Q: What does DFT (r2SCAN) give for L21 Fe2CrGa?
A: The energy above hull is 189 meV/atom, the cohesive energy is 3.83 eV/atom, the states at Fermi level is 0.53 per eV per atom, the unenhanced Sommerfeld coefficient is 4.96 mJ/(mol K²) and the density is 7.94 g/cm³.